Crystal, Space group, Method, Remark, Result
Mn6IrNiN2, #225, PW91, another spin order may be lower, total magnetic moment 18.21 μB/formula unit
FeIn12, Im-3, DFT-PBEsol, another spin order may be lower, total magnetic moment 2.20 μB/formula unit
LaSnTaO6, P321, DFT-PBEsol, -, magnetic moment 0.00 μB/formula unit
AgMnSe2, #160, SCAN, -, net magnetic moment 4.0 μB per formula unit
YbFe2O4, C2/m, AK13, 4f moments left out, net moment per formula unit 0.00 μB
K3Ce2YS6, C2/m, r²SCAN+rVV10, -, total magnetic moment per formula unit 2.00 μB
SrGeF6, #148, r²SCAN+rVV10, -, net moment per formula unit 0.00 μB
La6Hg3Sb8, C2, r²SCAN+rVV10, -, total magnetic moment 0.00 μB per formula unit
YHf2ZrN4, #166, DFT-PBEsol, -, magnetic moment per formula unit 0.00 μB
TiCo7, #187, DFT (LDA), -, total spin moment 7.24 μB per formula unit
PtTl2, I4/mcm, DFT (r2SCAN), -, total magnetic moment 0.00 μB per formula unit
TaZnGaAl, #47, DFT (r2SCAN), -, net moment per formula unit 0.00 μB
SrPt4Si4, #137, DFT (r2SCAN), -, magnetic moment per formula unit 0.00 μB
Sr2RuAlO6, #225, DFT-PBEsol, not the ground state, total spin moment per formula unit 2.45 μB
SrCa3V4O12, #6, r²SCAN+U, -, magnetic moment 0.00 μB/formula unit
Ce2Ni3RuAl2, #156, DFT (r2SCAN), -, net magnetic moment 0.00 μB/formula unit
Mg5Al7O16, P2/m, DFT (r2SCAN), the magnetic order is undecided, magnetic moment 1.00 μB/formula unit
Co6CdP4, #187, DFT-PBE, -, magnetic moment 0.00 μB per formula unit
CoMoSe4, P-3m1, r²SCAN+rVV10, -, magnetic moment per formula unit 0.00 μB
BaCoGe2O6, #15, PBE+U, -, total magnetic moment 0.00 μB per formula unit
KHgUBr6, #163, r²SCAN+U, -, total magnetic moment 0.00 μB per formula unit
Co2Ni3B2, #15, DFT (r2SCAN), the magnetic order is undecided, total magnetic moment per formula unit 3.16 μB
Tl5Gd3O12, #164, DFT (r2SCAN), the magnetic order is undecided, total spin moment per formula unit 0.00 μB
LiBa2RuO6, #225, hybrid DFT (HSE06), -, magnetic moment per formula unit 1.0 μB